Simulation summary

Q: What does r2SCAN+rVV10, harmonic, at constant volume give for B8 MgTe?
A: The harmonic vibrational heat capacity at 298 K calculated with r2SCAN is 47.8 J/(mol K).

Task: estimate the r2SCAN, harmonic, at constant volume result for Ir3 Sn7 (space group Im-3m).
Answer: harmonic vibrational heat capacity at 298 K calculated with r2SCAN 241 J/(mol K)